DFT results

When Mo2Zn9Ga3 (space group P-3m1) is calculated with r2SCAN meta-GGA, the electrons per atom (filled shells, Mo 4d) is 6.2, the band centre from the Fermi level (filled shells, Mo 4d) is -2.38 eV, the electrons per atom (filled shells, Zn 3d) is 10, the band centre from the Fermi level (filled shells, Zn 3d) is -7.76 eV, the electrons per atom (filled shells, Ga 4s) is 1.2 and the band centre from the Fermi level (filled shells, Ga 4s) is -7.01 eV. We ran r2SCAN meta-GGA on YAg(CO3)2 (space group C2/c) and found that its electrons per atom (filled shells, O 2p) is 4.7 and its band centre from the valence band top (filled shells, O 2p) is -3.84 eV. We ran r2SCAN meta-GGA on Cr3PtN (space group P-4m2) and found that its electrons per atom (filled shells, Cr 3d) is 4.8, its band centre from the Fermi level (filled shells, Cr 3d) is -2.17 eV, its electrons per atom (filled shells, Pt 5d) is 9.0, its band centre from the Fermi level (filled shells, Pt 5d) is -3.37 eV, its electrons per atom (filled shells, N 2p) is 4.3 and its band centre from the Fermi level (filled shells, N 2p) is -5.65 eV. When LaPdPtZn (space group R3m) is calculated with r2SCAN meta-GGA, the electrons per atom (filled shells, Pt 5d) is 9.1, the band centre from the Fermi level (filled shells, Pt 5d) is -3.19 eV, the electrons per atom (filled shells, Zn 3d) is 10 and the band centre from the Fermi level (filled shells, Zn 3d) is -7.28 eV.